Computed values

Calculations on Mg4SiGeO8 (F-43m) with rigid-ion Morse (force field) yield a polycrystalline longitudinal sound velocity of 8.729 km/s, an isotropic aggregate V_S of 4.816 km/s and an elastic Debye temperature θ_D of 740.6 K.